Cr2S15 (space group R3, no. 146) by PBE → largest atomic magnetic moment 2.42 μ_B, net magnetization 0.00 T, E(lowest non-FM order) − E(FM) -41 meV per magnetic atom
Co3(BO3)2 (cobalt(II) orthoborate) (space group C2, no. 5) by r2SCAN+U → largest atomic magnetic moment 2.63 μ_B, net magnetization 0.00 T, E(lowest non-FM order) − E(FM) -10 meV per magnetic atom
CaMn3GeO8 (space group Cm, no. 8) by r²SCAN → largest atomic magnetic moment 4.09 μ_B, net magnetization 0.08 T, E(lowest non-FM order) − E(FM) -20 meV per magnetic atom
Ba2CoF6 (space group Fm-3m, no. 225) by r²SCAN → largest atomic magnetic moment 2.57 μ_B, net magnetization 0.00 T, E(lowest non-FM order) − E(FM) -1 meV per magnetic atom
Gd2Re2Ge2C (space group C2/m) by r²SCAN → largest atomic magnetic moment 7.01 μ_B, net magnetization 0.00 T, magnitude of the spin polarisation P at the Fermi energy 0.0 %, E(lowest non-FM order) − E(FM) -2 meV per magnetic atom
Sr5Mn5Zn4Ge10 (space group I-4, no. 82) by r²SCAN → largest atomic magnetic moment 3.93 μ_B, net magnetization 0.48 T, magnitude of the spin polarisation P at the Fermi energy 34 %, E(lowest non-FM order) − E(FM) 6 meV per magnetic atom
U2Si (space group C2/m, no. 12) by r²SCAN → largest atomic magnetic moment 0.77 μ_B, net magnetization 0.00 T, magnitude of the spin polarisation P at the Fermi energy 0.0 %, E(lowest non-FM order) − E(FM) -13 meV per magnetic atom
MnNiSi (space group Pnma, no. 62) by PBE → largest atomic magnetic moment 2.68 μ_B, net magnetization 0.91 T, magnitude of the spin polarisation P at the Fermi energy 50 %, E(lowest non-FM order) − E(FM) 101 meV per magnetic atom [measured: saturation moment per atom = 0.773 μB (300 K, at 20 kOe)]
TiTaSe4 (space group Cm) by r2SCAN+rVV10 (remark: the magnetic order is undecided) → largest atomic magnetic moment 0.33 μ_B, net magnetization 0.09 T, magnitude of the spin polarisation P at the Fermi energy 93 %, E(lowest non-FM order) − E(FM) 0.0 meV per magnetic atom
KNiF4 (space group Cmcm) by r2SCAN+U → largest atomic magnetic moment 0.95 μ_B, net magnetization 0.00 T, E(lowest non-FM order) − E(FM) -42.7 meV per magnetic atom
FeGe3O8 (space group Cmmm, no. 65) by r2SCAN+U → largest atomic magnetic moment 3.57 μ_B, net magnetization 0.41 T
MnMoO4 (manganese(II) molybdate) (space group I4_1/a, no. 88) by HSE06 → largest atomic magnetic moment 4.40 μ_B, net magnetization 0.00 T, E(lowest non-FM order) − E(FM) -6 meV per magnetic atom
AgRuF7 (space group C2) by r²SCAN → largest atomic magnetic moment 1.54 μ_B, net magnetization 0.00 T, E(lowest non-FM order) − E(FM) -3 meV per magnetic atom
La5Cr3Tc3O18 (space group P3, no. 143) by r²SCAN → largest atomic magnetic moment 2.33 μ_B, net magnetization 0.00 T
V4CrC4 (space group I4/m) by r²SCAN → largest atomic magnetic moment 2.26 μ_B, net magnetization 0.00 T, magnitude of the spin polarisation P at the Fermi energy 0.0 %, E(lowest non-FM order) − E(FM) -81 meV per magnetic atom
LaVOTe2 (space group C2/m, no. 12) by r²SCAN (remark: the magnetic order is undecided) → largest atomic magnetic moment 2.19 μ_B, net magnetization 0.22 T, magnitude of the spin polarisation P at the Fermi energy 79 %, E(lowest non-FM order) − E(FM) 2 meV per magnetic atom